Within r2SCAN meta-GGA, CuRb2Cl2F2 (Immm) is found to have a spacing between the uppermost valence band and the next one of like spin of 0.40 eV.
Within r2SCAN meta-GGA, CuVS2 (R3m) is found to have a spacing between the uppermost valence band and the next one of like spin of 0.13 eV.